Formula; Symmetry; System; Functional; Result
M-type TaLuO₄; No. 15; interstitial O; r2SCAN, against HSE06's band edges; "donor ionization energy ΔE_D from the conduction band edge 4.81 eV; acceptor ionization energy 2.71 eV; depth of the deepest CTL from the closest band edge 2.71 eV"
GaZn₂AgTe₄; No. 121; interstitial H atom; r2SCAN, against HSE06's band edges; "donor ionization energy ΔE_D from the conduction band edge 0.73 eV; acceptor ionization energy 0.93 eV; depth of the deepest CTL from the closest band edge 0.73 eV; E_f(H_i⁺, E_F = E_VBM) 1.09 eV"
Bi14O20(SO4); Cm; Be on Bi's site; r2SCAN, against HSE06's band edges; "donor ionization energy ΔE_D from the conduction band edge 2.80 eV; acceptor ionization energy 1.13 eV; depth of the deepest CTL from the closest band edge 1.13 eV"
Hf₂ON₂; No. 1; interstitial K atom; r2SCAN, against HSE06's band edges; "donor ionization energy ΔE_D from the conduction band edge 0.33 eV; depth of the deepest CTL from the closest band edge 0.33 eV"
SnCdCu₂Se₃S; No. 8; interstitial P atom; r2SCAN, against HSE06's band edges; "donor ionization energy ΔE_D from the conduction band edge 0.32 eV; depth of the deepest CTL from the closest band edge 0.32 eV"
InS; No. 58; substitutional Be on the In site; r2SCAN, against HSE06's band edges; "donor ionization energy ΔE_D from the conduction band edge 1.36 eV; acceptor ionization energy 0.97 eV; depth of the deepest CTL from the closest band edge 0.97 eV"
tetragonal SiS2; I-42d; Ni on Si's site; r2SCAN, against HSE06's band edges; "donor ionization energy ΔE_D from the conduction band edge 3.69 eV; acceptor ionization energy 1.38 eV; depth of the deepest CTL from the closest band edge 1.63 eV"
AlPS₄; No. 82; interstitial H atom; r2SCAN, against HSE06's band edges; "donor ionization energy ΔE_D from the conduction band edge 1.26 eV; acceptor ionization energy 2.28 eV; depth of the deepest CTL from the closest band edge 1.26 eV; E_f(H_i⁺, E_F = E_VBM) -0.37 eV"
alacranite (As₈S₉); -; interstitial Na atom; r2SCAN+rVV10, against HSE06's band edges; "donor ionization energy ΔE_D from the conduction band edge 0.46 eV; acceptor ionization energy 2.13 eV; depth of the deepest CTL from the closest band edge 0.46 eV"
YNbO4; P2/c; interstitial Cl; r2SCAN, against HSE06's band edges; "donor ionization energy ΔE_D from the conduction band edge 2.73 eV; acceptor ionization energy 2.24 eV; depth of the deepest CTL from the closest band edge 2.24 eV"
ordered Mg₀.₅Cd₀.₅S; No. 115; substitutional Sb on the S site; r2SCAN, against HSE06's band edges; "donor ionization energy ΔE_D from the conduction band edge 1.99 eV; acceptor ionization energy 1.86 eV; depth of the deepest CTL from the closest band edge 1.29 eV"
Ca2ZrO4; Pbam; interstitial Ag; r2SCAN, against HSE06's band edges; "donor ionization energy ΔE_D from the conduction band edge 1.01 eV; acceptor ionization energy 4.46 eV; depth of the deepest CTL from the closest band edge 1.18 eV"
MoNb₂O₈; No. 1; substitutional Zr on the Nb site; r2SCAN, against HSE06's band edges; "donor ionization energy ΔE_D from the conduction band edge 2.05 eV; depth of the deepest CTL from the closest band edge 1.24 eV; acceptor ionization energy 1.24 eV; classical capture barrier height in the configuration coordinate diagram 0.21 eV; acceptor-related emission peak energy 1.01 eV"
Ta₄CaO₁₁; No. 182; substitutional Ag on the Ca site; r2SCAN, against HSE06's band edges; "donor ionization energy ΔE_D from the conduction band edge 4.07 eV; acceptor ionization energy 1.67 eV; depth of the deepest CTL from the closest band edge 1.67 eV"
Al₃LaO₆; No. 15; interstitial Ni atom; r2SCAN, against HSE06's band edges; "donor ionization energy ΔE_D from the conduction band edge 1.69 eV; depth of the deepest CTL from the closest band edge 2.33 eV"
Ac₃Si₆N₁₁; No. 100; substitutional B on the Si site; r2SCAN, against HSE06's band edges; "donor ionization energy ΔE_D from the conduction band edge 3.97 eV; ionisation energy E_A of the boron acceptor measured from the valence-band edge 0.77 eV; depth of the deepest CTL from the closest band edge 0.77 eV"
Mg₄Bi₂O₉; No. 165; substitutional Cu on the Mg site; r2SCAN, against HSE06's band edges; "donor ionization energy ΔE_D from the conduction band edge 0.71 eV; depth of the deepest CTL from the closest band edge 0.71 eV"
h-BN; P63/mmc; Tl on B's site; r2SCAN+rVV10, against HSE06's band edges; "donor ionization energy ΔE_D from the conduction band edge 4.50 eV; acceptor ionization energy 3.14 eV; depth of the deepest CTL from the closest band edge 2.38 eV"
InBiS₃; No. 11; substitutional Si on the Bi site; r2SCAN+rVV10, against HSE06's band edges; "donor ionization energy ΔE_D from the conduction band edge 0.29 eV; acceptor ionization energy 1.68 eV; depth of the deepest CTL from the closest band edge 0.29 eV"
Bi₂Se₃O₁₀; No. 15; substitutional As on the O site; r2SCAN, against HSE06's band edges; "donor ionization energy ΔE_D from the conduction band edge 2.04 eV; acceptor ionization energy 2.95 eV; depth of the deepest CTL from the closest band edge 2.43 eV"
pyrochlore Sc₂Si₂O₇; -; interstitial Na atom; r2SCAN, against HSE06's band edges; "donor ionization energy ΔE_D from the conduction band edge 1.02 eV; depth of the deepest CTL from the closest band edge 1.02 eV"
ferroelectric LiTaO3; R3c; Ti on Ta's site; r2SCAN, against HSE06's band edges; "donor ionization energy ΔE_D from the conduction band edge 4.22 eV; acceptor ionization energy 1.16 eV; depth of the deepest CTL from the closest band edge 1.16 eV"